r2SCAN+rVV10 gives orthorhombic CuPtNi₂Al₂ (space group Amm2, orthorhombic) a formation enthalpy of -0.5 eV/atom.

r2SCAN+rVV10 predicts that triclinic Tl₂UBr₆ (space group P1̄, triclinic) has an energy above the convex hull of 7 meV atom⁻¹, an energy of cohesion of 3.52 eV/atom, a density ρ of 6.10 g/cm³ and a formation energy per atom including spin-orbit coupling of -1.307 eV/atom.

hybrid DFT (HSE06) predicts that a K dopant on a Ba site in tetragonal Ba₂ZnN₂ (space group I4/mmm, tetragonal) has a (−/+) defect level above the top of the valence band of 0.12 eV and a (−/+) defect level below the bottom of the conduction band of 1.15 eV.

DFT (r2SCAN) gives the orthorhombic TiGeSi(021) surface (space group Cmcm, orthorhombic) a work function of 4.7 eV.

HSE06 + spin-orbit coupling predicts that GaAs/Al₀.₉₃₇₅Ga₀.₀₆₂₅As₀.₈₁₂₅P₀.₁₈₇₅ on GaAs(001) has a conduction band step from GaAs to Al₀.₉₃₇₅Ga₀.₀₆₂₅As₀.₈₁₂₅P₀.₁₈₇₅ of 0.032 eV, a valence band step from Al₀.₉₃₇₅Ga₀.₀₆₂₅As₀.₈₁₂₅P₀.₁₈₇₅ to GaAs of 0.620 eV, a calculated Eg(GaAs) of 1.304 eV and a calculated Eg(Al₀.₉₃₇₅Ga₀.₀₆₂₅As₀.₈₁₂₅P₀.₁₈₇₅) of 1.956 eV.

HSE12s predicts that GdVO4 (space group P4/nbm) (remark: doubtful) has an orientationally averaged effective hole mass (harmonic average) of 1.975 m0.

r2SCAN+rVV10 gives C17H17BrN2 (space group P-1) an energy above the convex hull of 213 meV atom⁻¹, an energy of cohesion of 4.93 eV/atom and a density ρ of 1.63 g/cm³.

DFT (r2SCAN) gives monoclinic CaNi₉Si₃ (space group C2/m, monoclinic) a width of the energy range where the principal components of Re ε differ in sign of 0.00 eV and a mean imaginary part of the interband dielectric function from 800 to 2500 nm of 50.